Simulation summary

Ga₂TeSe₂ (Cm, #8); DFT-LDA (remark: doubtful: the cell and its end members may not have kept one structure); energy of mixing from Ga2Se3 and Ga2Te3 in the C2/m structure: 14.69 meV/atom
monoclinic ZrO2 (P21/c), interstitial Li, in the growth that favours it most; r2SCAN with HSE06 band edges (remark: further charges may be stable); formation energy with Fermi level in mid gap: -0.67 eV
FrLa(SeO₄)₂ (P3̄, #147); r2SCAN meta-GGA; electron mass (in the ab plane): 0.73 m_e; electron mass (along c): 0.67 m_e
YMgGa (P6̄2m, #189); r2SCAN meta-GGA; shear modulus: 54 GPa; Young's modulus: 126 GPa
WVSi₃C₅ (P3m1, #156); PET-OMat-S (machine-learned potential) (remark: without LO-TO splitting); highest zone-center phonon frequency: 780 cm⁻¹
KNaCu₂TeSe (P3m1, #156), superlattice with 1/1 periodicity; r2SCAN meta-GGA; formation energy: -0.70 eV per atom
MgZr6Sn (P-6m2); MS-B86bl; volume: 22.4 Å³ per atom
PbGa2 (I4/mmm); DFT (PBEsol); density of states within about 0.2 eV of the Fermi level: 0.459 states/eV per atom; shear modulus (Hill average): 8.63 GPa; Young's modulus (Hill average): 24.54 GPa; elastic constant C11: 59.06 GPa; elastic constant C12: 48.20 GPa; elastic constant C13: 49.31 GPa
Lu₂WO₆(001) covered by β-W(110); r2SCAN+rVV10 (remark: this method failed a lab check: work of separation); work of separation: 3.33 J/m²
ScNiSb(100) covered by Ti₂C(100); r2SCAN+rVV10; shortest distance across: 2.38 Å; interface dipole: 0.202 eV
V3Cr2Fe (P4/mmm); r2SCAN meta-GGA; Curie temperature: 1630 K; mean field temperature: 2310 K; Curie Weiss temperature: -5170 K; magnon bandwidth: 832 meV
Sr₂RhPtN (P4/mmm, #123); r2SCAN meta-GGA; resistivity times mean free path along worst axis: 103 ×10⁻¹⁶ Ω m²
LaPt₄Sn₁₂ (Im3̄, #204); r2SCAN meta-GGA; interband ε2 (3 eV): 16; interband ε2 (5 eV): 6.5
Ag3CuPd3O8 (C2/m); r2SCAN+U; largest spin moment within a sphere: 0.69 μB
Sr₂Pt₂GaGe (P4mm, #99); r2SCAN meta-GGA; lowest optical phonon at the zone centre (negative if imaginary): 10.77 cm⁻¹
HfW₂N₄(2 1 1) slab (Pnnm, #58); r2SCAN meta-GGA; surface energy: 2.38 J/m²
WMoS4 (P-3m1), Yb on W's site; r2SCAN+rVV10 with HSE06 band edges (remark: further charges may be stable); transition level above valence band (0/-1): 0.30 eV; transition level below conduction band (0/-1): 1.05 eV; transition level above valence band (-1/-2): 0.83 eV; transition level below conduction band (-1/-2): 0.51 eV
LiHg2AlSe4 (I-4); DFT (PBEsol) (remark: doubtful); static dielectric constant: 14.3
Cu3Au-type HfIr₃(1 1 0) slab, top layer 2 Ir, then HfIr; r2SCAN meta-GGA; work function: 4.66 eV
Mo₂C on AlN(0001); r2SCAN meta-GGA; interface energy: 2.25 J/m²
La₁₀Ga₅Br₄ (I4/mcm, #140); r2SCAN+rVV10; states at the Fermi level per eV per atom of its element (La 5d): 0.62; states at the Fermi level per eV per atom of its element (La 4f): 0.063; states at the Fermi level per eV per atom of its element (Ga 4s): 0.009; states at the Fermi level per eV per atom of its element (Ga 4p): 0.18; states at the Fermi level per eV per atom of its element (Br 4p): 0.022
SrInSnH (P3m1); SevenNet-l3i5 (machine-learned potential); formation energy: -0.39 eV per atom
Cu(NH₃)₂Br (C2/c, #15); r2SCAN+rVV10; mean Bader basin volume (Cu): 16.4 Å³; mean Bader basin volume (N): 15.7 Å³; mean Bader basin volume (H): 3.5 Å³; mean Bader basin volume (Br): 39.3 Å³
Sc₃GaO (C2/m, #12); r2SCAN meta-GGA; permittivity at 633 nm (ε1): 0.66; permittivity at 633 nm (ε2): 16